compound & space group & theory & result \\
\hline
Ti2ZrC3 & P-3m1 & WC & unit cell volume (Z = 1) 65.29 Å³; volume per atom 10.88 Å³ \\
Mn16Ge3SbTe8 & C2/m & DFT-r2SCAN & cell volume 1416 Å³; number of atoms in the cell 56 \\
SnCo2Zr2 & P4/mbm & DFT-r2SCAN & unit-cell volume 174.1 Å³; number of atoms in the cell 10 \\
cubic Laves phase Al2La & Fd-3m & SCAN & volume of the unit cell 534.0 Å³; number of formula units Z 8 \\
Er3Co2Zn & P4/mmm & DFT-PBEsol & cell volume (6 atoms) 110.9 Å³ \\
TaNbC2 & P4mm & DFT-r2SCAN & cell volume 134.2 Å³; number of formula units Z 3 \\
SnBa2GeO6 & P4/mmm & DFT-PBEsol & volume of the unit cell 130.0 Å³; number of formula units Z 1; volume per atom 13.00 Å³ \\
SnSi3 & P3 & MACE-MPA-0 (machine-learned potential) & unit cell volume 286.3 Å³; number of formula units Z 3 \\
GaInSe2 & P63mc & PBE+D4 & unit-cell volume 215.8 Å³; number of formula units Z 2 \\
SnW2Ti & P4/nmm & DFT-r2SCAN & volume of the unit cell (Z = 2) 150.1 Å³ \\
CrRu2Ge & Fm-3m & DFT-r2SCAN & conventional cell volume (Z = 4) 212.2 Å³ \\
Zr2S3 & C2/m & GFN1-xTB (tight binding) & unit cell volume (20 atoms) 438.7 Å³ \\
ScGaO3 & C2/m & r2SCAN+rVV10 & cell volume V 233.6 Å³; number of atoms in the cell 20; volume per atom 11.68 Å³ \\
Pb2EuCaLi4 & P4/mmm & r2SCAN+rVV10 & conventional cell volume (8 atoms) 173.4 Å³; volume per atom 21.67 Å³ \\
AlInAsSb & Pmm2 & PBE+D3(BJ) & cell volume 115.1 Å³; number of formula units Z 1; volume per atom 28.78 Å³ \\
InLi2RbBr6 & R-3 & r2SCAN+D3(BJ)-ATM & volume of the conventional unit cell (hexagonal axes, Z = 3) 967.5 Å³; volume per atom 32.25 Å³ \\